With r²SCAN, we obtain for NbMoGe [Pnma] an interband ε2 averaged over 800–2500 nm of 45.
Calculations on Sr2PtCuN [P4/mmm] with r²SCAN yield an interband ε2 averaged over 800–2500 nm of 9.2.
Calculations on MgTa2B6 [P6/mmm] with r²SCAN yield an interband ε2 averaged over 800–2500 nm of 30.
With r²SCAN, we obtain for Zr4MnFe3 [P4/mmm] an interband ε2 averaged over 800–2500 nm of 25.
Calculations on MgZr2Rh2 [P4/mbm] with r²SCAN yield an interband ε2 averaged over 800–2500 nm of 35.
Calculations on Ta2WGe6 [C222] with r²SCAN yield an interband ε2 averaged over 800–2500 nm of 33.
Calculations on Ta2PdSe4S2 [C2/m] with r2SCAN+rVV10 yield an interband ε2 averaged over 800–2500 nm of 5.7.
With r²SCAN, we obtain for CoIr [P4/mmm] an interband ε2 averaged over 800–2500 nm of 91.
With r²SCAN, we obtain for Zr9Mo4Ir [P6_3/mmc] an interband ε2 averaged over 800–2500 nm of 61.
Calculations on YIrGe2 [Immm] with r²SCAN yield an interband ε2 averaged over 800–2500 nm of 24.
Calculations on La3Rh2Au4 [C2/m] with r²SCAN yield an interband ε2 averaged over 800–2500 nm of 32.
With r²SCAN, we obtain for ZrRhZn [P-62m] an interband ε2 averaged over 800–2500 nm of 43.
Calculations on La3Co2B2N3 [I4/mmm] with r²SCAN yield an interband ε2 averaged over 800–2500 nm of 9.5.
With r²SCAN, we obtain for RuRh4Pt5 [P4/mmm] an interband ε2 averaged over 800–2500 nm of 68.
Calculations on SrLa5As6 [C2/m] with r2SCAN+rVV10 yield an interband ε2 averaged over 800–2500 nm of 7.5.
With r²SCAN, we obtain for BaCaSi2 [Pmc2_1] an interband ε2 averaged over 800–2500 nm of 12.
With r²SCAN, we obtain for TiPd2Cu [P4/mmm] an interband ε2 averaged over 800–2500 nm of 25.
Calculations on LaTaNbGe2 [I-4m2] with r²SCAN yield an interband ε2 averaged over 800–2500 nm of 20.
With r2SCAN+rVV10, we obtain for La4Sb2PN2 [C2/m] an interband ε2 averaged over 800–2500 nm of 3.6.
With r²SCAN, we obtain for Sc2Pd6Al [R-3m] an interband ε2 averaged over 800–2500 nm of 23.
With r²SCAN, we obtain for SrAgAuSn2 [I-4m2] an interband ε2 averaged over 800–2500 nm of 12.
With r²SCAN, we obtain for LaPdAl5 [P4/mmm] an interband ε2 averaged over 800–2500 nm of 24.
Calculations on TiTaMnRu [P4mm] with r²SCAN yield an interband ε2 averaged over 800–2500 nm of 19.
Calculations on NbPdPt [Imm2] with r²SCAN yield an interband ε2 averaged over 800–2500 nm of 25.
With r2SCAN+rVV10, we obtain for La4SbP2O [Cmcm] an interband ε2 averaged over 800–2500 nm of 5.1.
Calculations on Pd2RhSe6 [C2/m] with r2SCAN+rVV10 yield an interband ε2 averaged over 800–2500 nm of 22.
Calculations on Au14ZnSn [P4/mmm] with r²SCAN yield an interband ε2 averaged over 800–2500 nm of 32.
Calculations on Zr10Ir3Pt3 [P-62m] with r²SCAN yield an interband ε2 averaged over 800–2500 nm of 38.
Calculations on Rh2IrAl3 [P4/mmm] with r²SCAN yield an interband ε2 averaged over 800–2500 nm of 21.
Calculations on Mo5B3 [I4/mcm] with r²SCAN yield an interband ε2 averaged over 800–2500 nm of 57.
With r²SCAN, we obtain for RhPt3Ga [Cmcm] an interband ε2 averaged over 800–2500 nm of 62.
Calculations on Ag3Au5 [Cmmm] with r²SCAN yield an interband ε2 averaged over 800–2500 nm of 13.